DFT results

crystal & symmetry & system & functional & adsorption energy of NH3 on a metal or metalloid ion [eV] \\
\hline
orthorhombic Al2O3 & Pna2_1, orthorhombic & (010) surface plane & r2SCAN & -2.14 \\